Computed values

We ran r²SCAN+rVV10 on glassy Ti0.38Zr0.28Y0.21Lu0.13O1.83 (remark: a learned potential made the glass) and found that its density ρ is 5.491 g/cm3, its E is 128.966 GPa, its mean coordination of the cations is 6.277, its mean nearest-neighbour bond distance is 2.132 Å and its formation energy per atom is -3.607 eV per atom. When GaAl2Sb3 (space group Cc) (at 300 K) is calculated with r²SCAN+rVV10, the ω at 50% κ_ph accumulation is 35 cm^-1 and the ω at 90% κ_ph accumulation is 81 cm^-1.